With r2SCAN+rVV10, we obtain for LiNi2IO6 (space group R3) a unit cell volume (hexagonal axes) of 308.6 Å³ and a number of formula units Z of 3.

With PET-OMAD-S (machine-learned potential), we obtain for Ti3MoGe8 (space group Pm) a unit cell volume (12 atoms) of 193.0 Å³.

Calculations on Mn2SeSO8 (space group Amm2) with PBE yield a unit cell volume (24 atoms) of 316.1 Å³.

Calculations on Sc6Se5S (space group P-62m) with r2SCAN-L yield a unit cell volume (Z = 1) of 242.1 Å³ and a volume per atom of 20.17 Å³.

With r2SCAN, we obtain for tantalum pentoxide (space group Pmmn) a unit cell volume (Z = 2) of 194.2 Å³ and a volume per atom of 13.87 Å³.

Calculations on D022 TaNi3 with PBEsol yield a unit cell volume of 95.24 Å³, a number of formula units Z of 2 and a volume per atom of 11.90 Å³.

With HSE06, we obtain for ScInCr2O8 (space group P-3m1) a unit cell volume of 200.7 Å³ and a number of formula units Z of 1.

With r2SCAN, we obtain for CdZnO2 (space group P3m1) a unit cell volume of 55.65 Å³ and a number of formula units Z of 1.

With PET-OMAD-S (machine-learned potential), we obtain for Mg2Cd2BeTe5 (space group R3m) a unit cell volume (hexagonal axes) of 941.2 Å³ and a number of formula units Z of 3.

With PET-OMAD-S+D3(BJ) (machine-learned potential), we obtain for TaOCl2Br (space group C2/m) a unit cell volume of 451.5 Å³ and a number of atoms in the cell of 20.

With vdW-DF3-opt2, we obtain for NbFeSb (space group F-43m) a unit cell volume (12 atoms) of 207.7 Å³.

With PBE, we obtain for Tb5MnBi3 (space group P6_3/mcm) a unit cell volume (18 atoms) of 494.3 Å³.